DFT results

Calculations on Co1 Mn1 Ni2 (Pmmm, orthorhombic) with PW91 yield a net magnetic moment of 0.00 μB/formula unit.